Simulation summary

Calculations on aluminum nitride (space group No. 225) with PBEsol yield a unit cell volume of 66.55 Å³ and a number of formula units Z of 4.

With PBE, we obtain for ordered Cd$_{0.5}$Hg$_{0.5}$CS$_3$ (space group No. 148) a unit cell volume (hexagonal axes) of 637.8 Å³ and a number of atoms in the cell of 30.

Calculations on NaPmMgBr6 (space group P-31c) with r²SCAN+rVV10 yield a unit cell volume (Z = 2) of 549.5 Å³.

With HSE06, we obtain for SnGaMg$_5$Ca (space group No. 15) a unit cell volume (Z = 4) of 788.4 Å³.